- Co4Ni15Ga (space group P4/mmm): r²SCAN ΔEf -0.04 eV atom⁻¹